Formula	Space group	System	Theory	Remark	Result
Ag2GaZn	No. 225	-	r2SCAN meta-GGA	-	permittivity at 633 nm (ε1) -19; permittivity at 633 nm (ε2) 27
Ba2GeS2Te2	No. 11	-	r2SCAN+SOC	-	valence spin splitting 0.00 meV; valence spin splitting coefficient α 0.00 eV Å; conduction spin splitting 0.00 meV; conduction spin splitting coefficient α 0.00 eV Å
Sr2HfZrF12	C222	on the lattice of Ba2HfZrF12	r2SCAN meta-GGA	doubtful	hole mass (harmonic mean over directions) 3.107 m_e
F7SbZn	No. 74	-	r2SCAN meta-GGA	-	shear modulus 12.4 GPa; Young's modulus 30.1 GPa; Poisson ratio 0.21; density 3.74 g/cm³; hydrostatic bulk modulus 7.8 GPa; universal anisotropy index 7.2
AlCr4CuS8	No. 216	-	r2SCAN meta-GGA	-	mean field temperature 118 K; Curie Weiss temperature 85 K; magnon bandwidth 30 meV; fastest magnon speed 2.0 km/s
Pnma ScAlO3(110) on P-3m1 SrMg2Sb2(10-11)	-	-	r2SCAN+rVV10	-	work of separation 1.15 J/m²; shortest distance across 1.99 Å; interface dipole -1.00 eV
amorphous Ge21Sb29S50	-	-	r2SCAN+rVV10	a learned potential made the glass	density 4.097 g/cm³; Young's modulus 24.696 GPa; mean coordination 2.717; mean bond length 2.456 Å; formation energy -0.160 eV/atom
Ga4GeSb2Se	No. 121	holes	r2SCAN+SOC	The undoped crystal's own electrons and holes change the coefficient by 10 μV/K or more up to 10¹⁹ per cm³ at 600 K and up to 10¹⁹ at 900 K, and the second set's often at heavier doping and lower temperature too. Those values, of which some even have their sign reversed, hang on the gap, and on giving electrons and holes the same relaxation time. r2SCAN usually makes a gap too narrow. HSE06 gives these bands a gap of 0.58 eV	highest power factor over relaxation time (with a coefficient of at least 100 microvolt per K, 300 K) 5.2 ×10¹⁰ W/(m K² s); highest power factor over relaxation time (with a coefficient of at least 100 microvolt per K, 600 K) 22 ×10¹⁰ W/(m K² s); highest power factor over relaxation time (with a coefficient of at least 100 microvolt per K, 900 K) 48 ×10¹⁰ W/(m K² s)
Ga2O8Si2Sr feldspar	-	Li substitutional on Sr, Δμ at the growth limit of lowest defect ΔH_f	r2SCAN with HSE06 band edges	further charges may be stable	formation energy with Fermi level in mid gap 1.38 eV
TaCo2Ni	P4/mmm	-	r2SCAN meta-GGA	-	lowest optical phonon at the zone centre (negative if imaginary) 162.9 cm⁻¹
gamma-N4Si3	No. 227	+3% (111) biaxial strain, out-of-plane dimension fixed	MACE-MPA-0 (machine-learned potential)	-	lowest optical phonon at the zone centre (negative if imaginary) 281.2 cm⁻¹
Hf2Fe5AlB2	P4/mbm	-	r2SCAN meta-GGA	-	states at Fermi level with spin-orbit coupling 0.60 per eV per atom; cohesive energy with spin-orbit coupling 5.42 eV/atom
KMgInBr6	P-31c	-	r2SCAN+SOC	-	valence spin splitting 0.00 meV; valence spin splitting coefficient α 0.00 eV Å; conduction spin splitting 0.00 meV; conduction spin splitting coefficient α 0.00 eV Å
As2Rh2Sr	No. 14	-	DFT (PBEsol)	-	electron phonon coupling lambda 0.31; three lowest branches share of lambda 13 %; superconducting temperature 0.00 K; superconducting temperature anisotropic 0.00 K; Sommerfeld coefficient with phonon enhancement 4.9 mJ/(K² mol of formula units); states of both spins at Fermi level 0.31 per eV per atom
gamma-TiAl	P4/mmm	-3% uniaxial strain along [001]	BEEF-vdW	-	lowest optical phonon at the zone centre (negative if imaginary) 279.1 cm⁻¹
F12Fr2Ga3K	No. 166	-	r2SCAN shifted to the HSE06 gap	-	refractive index at long wavelengths 1.48; electronic permittivity 2.18; refractive index at 589 nm 1.48; birefringence at long wavelengths 0.009; birefringence at 589 nm 0.010; Abbe number 94
ScSeY	No. 129	(001)-plane biaxial strain: -0.8%	DFT (PBEsol)	-	calculated band gap 0.00 eV
CsFe2Se3	No. 63	-	r2SCAN+rVV10	-	electron mass (along c) 3.8 m_e; electron mass (along b) 5.6 m_e; electron mass (along a) 6.4 m_e
AlCTa2 MAX phase	No. 194	-	DFT (PBEsol)	-	volume 14.1 Å³ per atom
Sc5Zr5N4	P-3m1	(10-12) surface	DFT (PBEsol)	-	surface energy 1.71 J/m²
Ni3Ru5	No. 229	-	PET-OMat-S (machine-learned potential)	without LO-TO splitting	highest zone-center phonon 260 cm⁻¹
Al2AuSr	No. 63	-	r2SCAN meta-GGA	-	electrons per atom (filled shells, Au 5d) 9.6; band centre from the Fermi level (filled shells, Au 5d) -5.24 eV; electrons per atom (filled shells, Al 3p) 2.5; band centre from the Fermi level (filled shells, Al 3p) -2.46 eV
Fe6Ge2Mn3Si	No. 71	-	r2SCAN meta-GGA	-	density of states within about 0.4 eV of the Fermi level 0.990 states/eV per atom; spin polarisation near the Fermi level -9.77 %; largest spin moment on one atom 2.322 μB
CN2Ti3	No. 71	-	r2SCAN meta-GGA	-	density 5.25 g/cm³; energy above competing phases -1 meV/atom; cohesive energy 6.86 eV/atom; states at Fermi level 0.36 per eV per atom